According to DFT-r2SCAN, Ba₂CaBiO₆ (Fm3̄m) has a magnetic moment of 1.0 μB/formula unit.
According to DFT-r2SCAN, Sr₂Ca₆RhAg (Fm3̄m) has a magnetic moment of 0.83 μB/formula unit.
At the DFT-r2SCAN level, Tb₂Ti₂O₅S₂ (I4/mmm) (remark: 4f moments left out) shows a magnetic moment of 0.00 μB/formula unit.
At the DFT-r2SCAN level, Na3AgSe2 (Ibam) shows a magnetic moment of 0.00 μB/formula unit.